Computed values

compound & symmetry & method & result \\
\hline
YNi2Al & R-3m & r2SCAN & mean Bader charge (Y) 1.66 e; mean Bader charge (Ni) -1.59 e; mean Bader charge (Al) 1.52 e \\
ScPd7 & Fm-3m & r2SCAN & mean Bader charge (Sc) 1.67 e; mean Bader charge (Pd) -0.24 e \\
CaPt5B2 & Immm & r2SCAN & mean Bader charge (Ca) 1.47 e; mean Bader charge (Pt) -0.47 e; mean Bader charge (B) 0.44 e \\
ScIn & P4/mmm & r2SCAN & mean Bader charge (Sc) 1.26 e; mean Bader charge (In) -1.26 e \\
Ba8Sr2In & P-1 & r2SCAN & mean Bader charge (Ba) 0.39 e; mean Bader charge (Sr) -0.39 e; mean Bader charge (In) -2.34 e \\
RbAg2VCl8 & P-1 & r2SCAN+rVV10 & mean Bader charge (Rb) 0.88 e; mean Bader charge (Ag) 0.72 e; mean Bader charge (V) 1.91 e; mean Bader charge (Cl) -0.53 e \\
EuPdSi & P213 & r2SCAN & mean Bader charge (Eu) 1.35 e; mean Bader charge (Pd) -1.43 e; mean Bader charge (Si) 0.08 e \\
Sc4MgRh & F-43m & r2SCAN & mean Bader charge (Sc) 1.03 e; mean Bader charge (Mg) -0.63 e; mean Bader charge (Rh) -3.01 e \\
TiAgZn & P4/nmm & r2SCAN & mean Bader charge (Ti) 0.49 e; mean Bader charge (Ag) -0.14 e; mean Bader charge (Zn) -0.35 e \\
Zr5Ru19P12 & P-62m & r2SCAN & mean Bader charge (Zr) 1.77 e; mean Bader charge (Ru) -0.21 e; mean Bader charge (P) -0.40 e \\
Sr5Sn3 & I4/mcm & r2SCAN & mean Bader charge (Sr) 1.29 e; mean Bader charge (Sn) -2.16 e \\
La3Co2Zn4 & C2/m & r2SCAN & mean Bader charge (La) 1.35 e; mean Bader charge (Co) -0.77 e; mean Bader charge (Zn) -0.62 e \\